First-principles data

At the r²SCAN level, Nb2Cr3Fe in R-3m shows an E_hull of 133 meV per atom, a cohesive energy Ec of 4.54 eV/atom, a total DOS at the Fermi energy of 0.75 per eV per atom, a bare Sommerfeld coefficient of 10.62 mJ/(mol K²) and a calculated density of 8.00 g/cc.

At the r²SCAN level, Ba2Ir2As2N in P-1 shows an E_hull of 74 meV per atom, a cohesive energy Ec of 4.86 eV/atom, a total DOS at the Fermi energy of 0.43 per eV per atom, a bare Sommerfeld coefficient of 7.07 mJ/(mol K²), a calculated density of 8.66 g/cc and a ΔEf with SOC of -0.737 eV/atom.

According to r²SCAN, MoMn₅Co₆ in Immm has an E_hull of 35 meV per atom, a cohesive energy Ec of 4.31 eV/atom, a total DOS at the Fermi energy of 0.51 per eV per atom, a bare Sommerfeld coefficient of 14.3 mJ/(mol K²) and a calculated density of 8.35 g/cc.

At the r²SCAN level, Pd₄Pt₇Sb in C2/m shows an E_hull of 47 meV per atom, a cohesive energy Ec of 5.00 eV/atom, a total DOS at the Fermi energy of 1.16 per eV per atom, a bare Sommerfeld coefficient of 32.9 mJ/(mol K²), a calculated density of 17.06 g/cc and a ΔEf with SOC of -0.099 eV/atom.

According to r²SCAN+rVV10, K₄Tl₃Br₈ in C2/m has an E_hull of 67 meV per atom, a cohesive energy Ec of 2.90 eV/atom, a total DOS at the Fermi energy of 0.49 per eV per atom, a bare Sommerfeld coefficient of 17.2 mJ/(mol K²), a calculated density of 4.41 g/cc and a ΔEf with SOC of -1.359 eV/atom.

At the r²SCAN level, Gd3RhAu2In3 in P-62m shows an E_hull of 0.0 meV per atom, a cohesive energy Ec of 4.34 eV/atom, a total DOS at the Fermi energy of 0.56 per eV per atom, a bare Sommerfeld coefficient of 11.88 mJ/(mol K²), a calculated density of 10.68 g/cc and a ΔEf with SOC of -0.856 eV/atom.

At the r²SCAN+rVV10 level, LuHBr in R3̄m shows an E_hull of 0.0 meV per atom, a cohesive energy Ec of 4.16 eV/atom, a total DOS at the Fermi energy of 0.12 per eV per atom, a bare Sommerfeld coefficient of 0.87 mJ/(mol K²) and a calculated density of 7.64 g/cc.

According to r²SCAN, Ti6FeRh in I4/mmm has an E_hull of 68 meV per atom, a cohesive energy Ec of 5.02 eV/atom, a total DOS at the Fermi energy of 1.17 per eV per atom, a bare Sommerfeld coefficient of 22.08 mJ/(mol K²) and a calculated density of 5.94 g/cc.

At the r²SCAN level, La₂Ni₃PdGa₄ in P4̄m2 shows an E_hull of 20 meV per atom, a cohesive energy Ec of 4.36 eV/atom, a total DOS at the Fermi energy of 0.75 per eV per atom, a bare Sommerfeld coefficient of 17.6 mJ/(mol K²) and a calculated density of 7.80 g/cc.

At the r²SCAN level, CaAuIn in P6̄m2 shows an E_hull of 49 meV per atom, a cohesive energy Ec of 3.35 eV/atom, a total DOS at the Fermi energy of 0.41 per eV per atom, a bare Sommerfeld coefficient of 2.91 mJ/(mol K²), a calculated density of 8.04 g/cc and a ΔEf with SOC of -0.726 eV/atom.

At the r²SCAN level, LaTiRh2Al in I-4m2 shows an E_hull of 60 meV per atom, a cohesive energy Ec of 5.45 eV/atom, a total DOS at the Fermi energy of 0.88 per eV per atom, a bare Sommerfeld coefficient of 10.35 mJ/(mol K²) and a calculated density of 7.23 g/cc.

At the r²SCAN level, TaPdCu₄ in F4̄3m shows an E_hull of 21 meV per atom, a cohesive energy Ec of 4.71 eV/atom, a total DOS at the Fermi energy of 0.65 per eV per atom, a bare Sommerfeld coefficient of 9.18 mJ/(mol K²), a calculated density of 11.72 g/cc and a ΔEf with SOC of -0.103 eV/atom.

According to r²SCAN, Dy2Rh3Si5 in Ibam has an E_hull of 0.0 meV per atom, a total DOS at the Fermi energy of 0.38 per eV per atom, a bare Sommerfeld coefficient of 8.9 mJ/(mol K²) and a calculated density of 7.92 g/cc.

According to r²SCAN, Ca₄AsP₂ in I4̄2d has an E_hull of 68 meV per atom, a cohesive energy Ec of 3.85 eV/atom, a total DOS at the Fermi energy of 0.77 per eV per atom, a bare Sommerfeld coefficient of 12.74 mJ/(mol K²) and a calculated density of 2.92 g/cc.

At the r²SCAN level, ZrPd₁₄Au in P4/mmm shows an E_hull of 16 meV per atom, a cohesive energy Ec of 4.40 eV/atom, a total DOS at the Fermi energy of 1.08 per eV per atom, a bare Sommerfeld coefficient of 40.5 mJ/(mol K²), a calculated density of 12.01 g/cc and a ΔEf with SOC of -0.247 eV/atom.

According to r²SCAN, Tb₃Ni₆Al₂ in Im3̄m has an E_hull of 0.0 meV per atom, a total DOS at the Fermi energy of 0.59 per eV per atom, a bare Sommerfeld coefficient of 15.4 mJ/(mol K²) and a calculated density of 8.38 g/cc.